{"compound": "SnSrLi2S4", "space_group": "I-42m", "method": "r2SCAN", "bulk modulus divided by modulus of rigidity": 1.89, "speed of longitudinal sound waves [km s⁻¹]": 4.67, "shear wave velocity [km s⁻¹]": 2.60, "mean acoustic wave velocity [km s⁻¹]": 2.90, "TD [K]": 306, "minimum phonon thermal conductivity [W/(m·K)]": 0.69}
{"compound": "Cu2GaSeS2", "space_group": "Cc", "method": "r2SCAN", "remark": "metallic, and in good metals electrons carry most of the heat", "bulk modulus divided by modulus of rigidity": 2.80, "speed of longitudinal sound waves [km s⁻¹]": 4.92, "shear wave velocity [km s⁻¹]": 2.42, "mean acoustic wave velocity [km s⁻¹]": 2.72, "TD [K]": 302, "minimum phonon thermal conductivity [W/(m·K)]": 0.76}
{"compound": "K2PtI6O18", "space_group": "R-3", "method": "r2SCAN", "bulk modulus divided by modulus of rigidity": 1.32, "speed of longitudinal sound waves [km s⁻¹]": 3.32, "shear wave velocity [km s⁻¹]": 2.04, "mean acoustic wave velocity [km s⁻¹]": 2.25, "TD [K]": 269, "minimum phonon thermal conductivity [W/(m·K)]": 0.66}
{"compound": "RhS4", "space_group": "P21/c", "method": "r2SCAN+rVV10", "remark": "metallic, and in good metals electrons carry most of the heat", "bulk modulus divided by modulus of rigidity": 2.35, "speed of longitudinal sound waves [km s⁻¹]": 3.91, "shear wave velocity [km s⁻¹]": 2.04, "mean acoustic wave velocity [km s⁻¹]": 2.28, "TD [K]": 254, "minimum phonon thermal conductivity [W/(m·K)]": 0.62}
{"compound": "C2H4BrN3", "space_group": "P21/c", "method": "r2SCAN+rVV10", "bulk modulus divided by modulus of rigidity": 2.27, "speed of longitudinal sound waves [km s⁻¹]": 3.48, "shear wave velocity [km s⁻¹]": 1.83, "mean acoustic wave velocity [km s⁻¹]": 2.05, "TD [K]": 270, "minimum phonon thermal conductivity [W/(m·K)]": 0.78}
{"compound": "Mo5W4Nb", "space_group": "P4/mmm", "method": "r2SCAN", "remark": "metallic, and in good metals electrons carry most of the heat", "bulk modulus divided by modulus of rigidity": 2.13, "speed of longitudinal sound waves [km s⁻¹]": 5.79, "shear wave velocity [km s⁻¹]": 3.11, "mean acoustic wave velocity [km s⁻¹]": 3.47, "TD [K]": 411, "minimum phonon thermal conductivity [W/(m·K)]": 1.1}
{"compound": "ordered LaTe0.5Se0.125S0.375", "space_group": "R-3m", "method": "r2SCAN+rVV10", "remark": "metallic, and in good metals electrons carry most of the heat", "bulk modulus divided by modulus of rigidity": 2.02, "speed of longitudinal sound waves [km s⁻¹]": 4.29, "shear wave velocity [km s⁻¹]": 2.34, "mean acoustic wave velocity [km s⁻¹]": 2.62, "TD [K]": 251, "minimum phonon thermal conductivity [W/(m·K)]": 0.52}
{"compound": "NaGeNbO5", "space_group": "P21/c", "method": "r2SCAN", "bulk modulus divided by modulus of rigidity": 1.80, "speed of longitudinal sound waves [km s⁻¹]": 5.70, "shear wave velocity [km s⁻¹]": 3.22, "mean acoustic wave velocity [km s⁻¹]": 3.58, "TD [K]": 455, "minimum phonon thermal conductivity [W/(m·K)]": 1.2}